Simulation summary

Crystal & Space group & Theory & Field gradient Vzz (Rb) [×10²¹ V/m²] & Field gradient's asymmetry (Rb) & Quadrupole coupling size (Rb) [MHz] & Highest NQR line (Rb) [MHz] & Field gradient Vzz (Lu) [×10²¹ V/m²] & Field gradient's asymmetry (Lu) \\
\hline
tetragonal RbLuTe$_4$ & P4/nbm, no. 125 & r2SCAN+rVV10 & -1.86 & 0.00 & 6.01 & 3.01 & 4.77 & 0.00 \\